With r²SCAN, we obtain for LaScMgIn [F-43m] a real part of the dielectric constant at a wavelength of 633 nm of -1.8 and an imaginary permittivity ε″ at 633 nm of 24. Calculations on the V(Se) defect in Ba2OSe [Pmn2_1] (growth conditions giving the lowest defect formation energy) with r2SCAN+rVV10 with HSE06 band edges (remark: further charges may be stable) yield a defect formation energy ΔHD,q (q = +2, EF = EV) of -4.13 eV, a defect formation energy ΔHD,q (q = +1, EF = EV) of -2.66 eV and a defect formation energy ΔHD,q (q = 0, EF = EV) of -0.07 eV. Calculations on Ba on Hf's site next to Mg on Hf's site in monoclinic HfO2 [P21/c] with r²SCAN (remark: the host may rearrange around Ba_Hf–Mg_Hf(0); the host may rearrange around Ba_Hf(0)) yield an association energy (positive = bound) for Ba(Hf)[0] + Mg(Hf)[0] → (Ba(Hf)–Mg(Hf))[0] of 1.76 eV. Calculations on CaTiF5 [C2/c] with r2SCAN+U yield an energy above the convex hull of 0.0 meV/atom and a D_calc of 2.90 g cm⁻³. Calculations on a SiO2 (110) (I-42d)/TlAlF4 (001) (P4/mmm) junction with r2SCAN+rVV10 yield a work of separation of 1.15 J/m2, a minimum interfacial distance of 1.70 Å and an interface dipole (ID) of 3.30 eV. With r²SCAN, we obtain for Ti4N3 [Cmmm] an optical reflectivity R at 450 nm of 57 %, an optical reflectivity R at 550 nm of 60 %, an optical reflectivity R at 633 nm of 63 % and an optical reflectivity R at 650 nm of 63 %. Calculations on NaCl-type InSe with r2SCAN+SOC yield an electronic density of states near the Fermi level (within about 0.2 eV) of 0.487 states/eV per atom and a Fermi velocity averaged over the Fermi surface of 8.411 10⁵ m/s. Calculations on Ta11Al4 [P2/m] with r²SCAN yield a density of states at the Fermi level with spin-orbit coupling of 0.67 per eV per atom and a cohesive energy with SOC of 6.69 eV per atom. Calculations on TiPdAg2 [P4mm] with r²SCAN yield a 3d-projected electron count per Ti site in the occupied bands of 2.8, an occupied Ti 3d band centre relative to EF of -1.73 eV, a 4d-projected electron count per Pd site in the occupied bands of 9.3, an occupied Pd 4d band centre relative to EF of -3.30 eV, a 4d-projected electron count per Ag site in the occupied bands of 9.8 and an occupied Ag 4d band centre relative to EF of -4.84 eV. Calculations on Ba4Se3Br [I4/mmm] with r2SCAN+rVV10 yield an optical reflectivity R at 450 nm of 13 %, an optical reflectivity R at 550 nm of 9 %, an optical reflectivity R at 633 nm of 5 % and an optical reflectivity R at 650 nm of 5 %. With r²SCAN, we obtain for ScZrRhZn [F-43m] a 3d-projected electron count per Zn site in the occupied bands of 9.9 and an occupied Zn 3d band centre relative to EF of -7.50 eV. With r²SCAN, we obtain for TiRuAl2 [F-43m] a largest longitudinal piezoelectric stress constant of 0.38 C m⁻², a maximum longitudinal piezoelectric strain constant of 1.5 pC/N, a largest shear component of the piezoelectric strain tensor of 2.6 pC/N, a magnitude of the hydrostatic piezoelectric coefficient dh of 0.0 pC/N, a maximum longitudinal piezoelectric voltage coefficient of 3.1 mV m/N and a largest electromechanical coupling k_t² of 0.1 %.